{"formula": "RbLuGeSe3", "sg": "P21/m", "xc": "r2SCAN+rVV10", "4p orbital population per Rb atom (occupied states)": 6.0, "occupied Rb 4p band center relative to the valence band maximum [eV]": -11.17, "5d orbital population per Lu atom (occupied states)": 1.9, "4f orbital population per Lu atom (occupied states)": 14, "occupied Lu 4f band center relative to the valence band maximum [eV]": -4.49, "4s orbital population per Ge atom (occupied states)": 1.7}
{"formula": "La6Ag2ON", "sg": "P21/c", "xc": "r2SCAN+rVV10", "ωp [eV]": 1.95, "√⟨v_F²⟩ [×10⁵ m/s]": 2.34, "ρλ [×10⁻¹⁶ Ω m²]": 33.2, "minimum plasma energy ħω_p [eV]": 1.89, "max. plasma freq. [eV]": 1.99, "figure of merit ρλ along the optimal transport axis [×10⁻¹⁶ Ω m²]": 31.7}
{"formula": "Ca4GeI4", "sg": "C2/m", "xc": "r2SCAN+rVV10", "n-type DOS effective mass [m₀]": 0.86, "Nc at 300 K [cm⁻³]": 2e+19, "energy offset of the second conduction band from the first [eV]": 0.71, "valence-band hole effective mass [m₀]": 0.87, "valence-band density-of-states effective mass [m₀]": 2.2, "VB effective density of states at 300 K [cm⁻³]": 8e+19}
{"formula": "BaS3Sn", "sg": "Pnma", "case": "vanadium-on-Sn substitution", "xc": "r2SCAN+rVV10 with HSE06 band edges", "(+/0) defect level above the top of the valence band [eV]": 0.54, "(+/0) defect level below the bottom of the conduction band [eV]": 1.15, "(0/-) defect level above the top of the valence band [eV]": 1.16, "(0/-) defect level below the bottom of the conduction band [eV]": 0.52}
{"formula": "ordered MgSe0.75Te0.25", "sg": "R3m", "xc": "BEEF-vdW", "formation enthalpy [eV atom⁻¹]": -1.2}
{"formula": "ZnWN2", "sg": "P63/mmc", "xc": "HSE06", "net magnetic moment μ [μ_B/atom]": 0.0}
{"formula": "AsCa", "sg": "P-62m", "case": "positive charge carriers (holes)", "xc": "r2SCAN + spin-orbit coupling", "remark": "The undoped crystal's own electrons and holes change the coefficient by 10 μV/K or more up to 10¹⁹ per cm³ at 300 K, up to 10²⁰ at 600 K and up to 10²⁰ at 900 K, and the second set's often at heavier doping and lower temperature too. Those values, of which some even have their sign reversed, hang on the gap, and on giving electrons and holes the same relaxation time. r2SCAN can close a real gap. HSE06 gives these bands a gap of 0.27 eV", "thermopower S with 1e+18 carriers/cm³ at 900 K [μV K⁻¹]": -140, "thermopower S with 1e+19 carriers/cm³ at 900 K [μV K⁻¹]": -131, "thermopower S with 1e+20 carriers/cm³ at 900 K [μV K⁻¹]": -11, "thermopower S with 1e+21 carriers/cm³ at 900 K [μV K⁻¹]": 79}
{"formula": "CaCO3", "sg": "P-1", "case": "(001) surface, ending in O over O and CaC, from the bulk band edges", "xc": "HSE06", "CBM depth below vacuum [eV]": 0.6}
{"formula": "amorphous Sb55Te35Se10", "xc": "r2SCAN+rVV10", "remark": "a learned potential made the glass", "dens. [g/cc]": 5.904, "elastic modulus [GPa]": 23.876, "average atomic coordination": 2.717, "average nearest-neighbor bond length [Å]": 2.870, "formation energy relative to the pure elements [eV atom⁻¹]": 0.008}
{"formula": "(10-10) cesium nitrate-II surface", "case": "terminated by O over O and O, from the bulk band edges", "xc": "r2SCAN", "CBM depth below vacuum [eV]": 2.2}
{"formula": "Al3CoMn2", "sg": "P4/mmm", "xc": "r2SCAN", "L* value": 75, "CIELAB red-green coordinate a*": 2, "b*": 3, "chroma (C*ab)": 4}
{"formula": "GaLaMg2", "sg": "Cmcm", "xc": "r2SCAN", "main component Vzz of the EFG tensor at La [×10²¹ V/m²]": 11.9, "asymmetry parameter of the electric field gradient at La": 0.58, "magnitude of CQ(La) [MHz]": 59.4, "highest La NQR frequency [MHz]": 12.3, "main component Vzz of the EFG tensor at Mg [×10²¹ V/m²]": -0.40, "asymmetry parameter of the electric field gradient at Mg": 0.58}
{"formula": "BiO6ScSr2", "sg": "P21/c", "case": "Eu-on-Sr substitution, under the most favorable growth conditions for the defect", "xc": "r2SCAN with HSE06 band edges", "formation energy at the VBM for charge state +1 [eV]": -1.98, "formation energy at the VBM for charge state 0 [eV]": 0.68, "formation energy at the VBM for charge state -1 [eV]": 3.96, "formation energy at the VBM for charge state -2 [eV]": 7.02, "formation energy at the VBM for charge state -3 [eV]": 10.32}
{"formula": "B2F8NaTl", "sg": "P-3", "xc": "r2SCAN", "main component Vzz of the EFG tensor at Na [×10²¹ V/m²]": -0.33, "asymmetry parameter of the electric field gradient at Na": 0.00, "magnitude of CQ(Na) [MHz]": 0.833, "highest Na NQR frequency [MHz]": 0.416, "main component Vzz of the EFG tensor at Tl [×10²¹ V/m²]": 0.45, "asymmetry parameter of the electric field gradient at Tl": 0.00}
{"formula": "ordered RbSr0.5Ca0.5Cl3", "sg": "P21/c", "xc": "r2SCAN+rVV10", "4p orbital population per Rb atom (occupied states)": 6.0, "occupied Rb 4p band center relative to the valence band maximum [eV]": -8.07, "3p orbital population per Cl atom (occupied states)": 5.8, "occupied Cl 3p band center relative to the valence band maximum [eV]": -0.67}
{"formula": "TiSi(001) deposited on Ge4As2Te7(0001)", "xc": "r2SCAN+rVV10", "remark": "this method failed a lab check: work of separation", "interfacial work of separation [J/m2]": 0.952}
{"formula": "Ba5O2P2", "sg": "Fmmm", "xc": "r2SCAN+rVV10", "average phonon frequency of the Ba atoms [cm-1]": 84, "average phonon frequency of the P atoms [cm-1]": 171, "average phonon frequency of the O atoms [cm-1]": 263}
{"formula": "Cu2MnO4", "sg": "I41/amd", "xc": "r2SCAN+U shifted to the HSE06 gap", "calculated blueshift of the absorption onset from the bandgap [eV]": 0.13, "direct absorption edge (α = 10 μm⁻¹) [eV]": 1.97, "coefficient of direct absorption for 589 nm light [per μm]": 39, "η_max of an ideal 0.5 μm thick solar cell (direct transitions only) [%]": 27.6}
{"formula": "rutile TiO2", "sg": "P42/mnm", "case": "interstitial Mg", "xc": "DD-RSH-CAM", "remark": "further charges may be stable", "E_ZPL (hole capture, initial charge +1) [eV]": 3.32, "lattice reorganization energy λ (h⁺ capture, initial q = +1) [eV]": 1.00, "⟨ħω⟩ (h⁺ capture, initial q = +1) [meV]": 86, "lower bound on the Huang–Rhys factor S for hole capture in charge state +1": 11.6, "classical activation barrier to radiationless hole capture at a centre of charge +1 [eV]": 1.35, "Eem (radiative h⁺ capture, initial charge +1) [eV]": 2.32}
{"formula": "O9RaSi4", "sg": "P-6c2", "xc": "r2SCAN + spin-orbit coupling", "r²SCAN bandgap including SOC [eV]": 4.96}
{"formula": "Pt(111) deposited on cubic La(111)", "xc": "r2SCAN+rVV10", "interfacial work of separation [J/m2]": 4.45, "minimum interfacial distance [Å]": 2.63, "work function of Pt minus that of La [eV]": 2.39}
{"formula": "ordered Zr2CTe0.5Se0.5", "sg": "P-6m2", "xc": "r2SCAN", "compression modulus [GPa]": 150}
{"formula": "CaWO4", "sg": "I41/a", "case": "F on O's site, in the growth that favours it most", "xc": "r2SCAN with HSE06 band edges", "remark": "further charges may be stable", "formation energy at the VBM for charge state +1 [eV]": -2.43, "formation energy at the VBM for charge state 0 [eV]": 1.70}
{"formula": "Ta4W5", "sg": "P-3m1", "xc": "r2SCAN", "ρλ along the worst axis [×10⁻¹⁶ Ω m²]": 9.48}
{"formula": "Fe3Pt4Ru", "sg": "I4/mmm", "xc": "PBEsol+DMFT", "remark": "not the ground state", "largest local d moment surviving at long times in the paramagnet [μ_B]": 2.691, "largest equal-time local magnetic moment of any d shell [μ_B]": 2.873}
{"formula": "Cd2Se3Zn", "sg": "Imm2", "xc": "HSE06 + spin-orbit coupling", "thermopower of the undoped material at 900 K assuming DOS-proportional scattering [μV K⁻¹]": -896}
{"formula": "AsSbSc4Se2", "sg": "P2/m", "xc": "r2SCAN", "interband ε2 averaged over 800–2500 nm": 6.0}
{"formula": "ordered RaBe2As0.5P1.5", "sg": "Amm2", "xc": "PBEsol", "remark": "doubtful: the gap is so narrow that the bands may be inverted", "reciprocal of the direction-averaged inverse hole effective mass [m₀]": 0.171}
{"formula": "ordered MgSe0.125S0.125Te0.75", "sg": "Pm", "case": "+2% axial strain in the [010] direction", "xc": "PBEsol", "mean atomic volume [A^3/atom]": 31}
{"formula": "AuGaHf6", "sg": "Pm-3", "xc": "r2SCAN", "5d orbital population per Hf atom (occupied states)": 3.1, "occupied Hf 5d band center relative to the Fermi level [eV]": -1.52, "5d orbital population per Au atom (occupied states)": 9.4, "occupied Au 5d band center relative to the Fermi level [eV]": -5.32, "4s orbital population per Ga atom (occupied states)": 1.1, "occupied Ga 4s band center relative to the Fermi level [eV]": -6.88}
{"formula": "Rb3AcPu2S6", "sg": "C2/m", "xc": "r2SCAN+rVV10", "absolute local spin moment on Pu including SOC [μ_B]": 4.59, "net spin magnetic moment including spin–orbit interaction [μB per formula unit]": 9.71}
{"formula": "Cu2LaSi2", "sg": "I4/mmm", "case": "one copper and one silicon atom with their lattice sites swapped, charge: 0", "xc": "r2SCAN", "energy cost of swapping two nearby atoms [eV]": 1.34}